{"compound": "GaSb(110) [F4̄3m]/HfO₂(110) [Fm3̄m] heterostructure, coincidence cell 2", "method": "r2SCAN+rVV10 with HSE06 band edges", "hole barrier from GaSb into HfO₂ [eV]": 3.33, "electron barrier from HfO₂ into GaSb [eV]": -1.49}
{"compound": "CaMg₂As₂(101̄1) [P3̄m1]/CaS(100) [Fm3̄m] heterostructure", "method": "r2SCAN+rVV10 with HSE06 band edges", "hole barrier from CaMg₂As₂ into CaS [eV]": 1.92, "electron barrier from CaS into CaMg₂As₂ [eV]": 0.362}